Simulation summary

compound  space group  theory  remark  result
Zr4AsP2  Cmcm  DFT (r2SCAN)  -  E_hull 100 meV/atom; E_coh 5.91 eV atom⁻¹; electronic density of states at the Fermi level N(EF) 0.58 per eV per atom; γ_bare 9.52 mJ/(mol K²); volumetric mass density 6.01 g/cm^3
barium sulfite (BaSO3)  P21/m  DFT (PBEsol)  -  lowest Γ-point phonon frequency excluding acoustic modes (imaginary reported as negative) 76.88 cm⁻¹; coefficient of linear expansion at 300 K averaged over the three principal axes 19.71 ppm/K; mode-averaged Grüneisen parameter at T = 300 K 1.606; isobaric heat capacity Cp at T = 300 K 96.15 J/(mol K); entropy at 298.15 K 121.35 J/(mol K)
Rh1 Ru4 Sc5  P4/mmm  DFT (r2SCAN)  -  E_hull 3 meV/atom; E_coh 5.75 eV atom⁻¹; electronic density of states at the Fermi level N(EF) 0.59 per eV per atom; γ_bare 14.0 mJ/(mol K²); volumetric mass density 7.45 g/cm^3
Al1 Lu1 Si1  Cmcm  DFT (r2SCAN)  -  E_hull 0.0 meV/atom; E_coh 4.82 eV atom⁻¹; electronic density of states at the Fermi level N(EF) 0.26 per eV per atom; γ_bare 1.86 mJ/(mol K²); volumetric mass density 6.94 g/cm^3
C4 Mo1 Si2 W1  P3m1  PBEsol+DMFT  -  coefficient of the T-linear term in the electronic heat capacity 9.704 mJ/(mol K²)
Ga1 Ni2 Sc2  Immm  DFT (r2SCAN)  -  E_hull 0.0 meV/atom; E_coh 4.66 eV atom⁻¹; electronic density of states at the Fermi level N(EF) 0.57 per eV per atom; γ_bare 6.75 mJ/(mol K²); volumetric mass density 5.84 g/cm^3
Co6 Cu1 Pd1  Pmm2  PBEsol+DMFT  -  coefficient of the T-linear term in the electronic heat capacity 123.76 mJ/(mol K²)
Al1 Cr1 Zr1  Imma  DFT (r2SCAN)  -  E_hull 60 meV/atom; E_coh 4.56 eV atom⁻¹; electronic density of states at the Fermi level N(EF) 0.58 per eV per atom; γ_bare 4.11 mJ/(mol K²); volumetric mass density 5.34 g/cm^3
amorphous Si0.5B0.45K0.05O1.7  -  r2SCAN+rVV10  a learned potential made the glass; the cells have voids  S_vib(300 K) 1.76 k_B per atom; zero-point vibrational energy 114 meV/atom
As2 Ge1 Sc4 Se1  P2/m  DFT (r2SCAN)  -  E_hull 15 meV/atom; E_coh 5.04 eV atom⁻¹; electronic density of states at the Fermi level N(EF) 0.15 per eV per atom; γ_bare 2.88 mJ/(mol K²); volumetric mass density 4.84 g/cm^3
Ag1 Ca1 In6  Cmmm  DFT (r2SCAN)  -  E_hull 82 meV/atom; E_coh 2.58 eV atom⁻¹; electronic density of states at the Fermi level N(EF) 0.37 per eV per atom; γ_bare 7.04 mJ/(mol K²); volumetric mass density 6.89 g/cm^3
Ag1 B2 Mg2 Rh5  P4/mbm  DFT (r2SCAN)  -  E_hull 21 meV/atom; E_coh 5.03 eV atom⁻¹; electronic density of states at the Fermi level N(EF) 0.38 per eV per atom; γ_bare 8.9 mJ/(mol K²); volumetric mass density 8.64 g/cm^3